First-principles data

1. BaCoO₆Se₂ (C2/c): r2SCAN+U mean Ba Bader volume 25.1 Å3, mean Co Bader volume 11.3 Å3, mean Se Bader volume 15.4 Å3, mean O Bader volume 16.2 Å3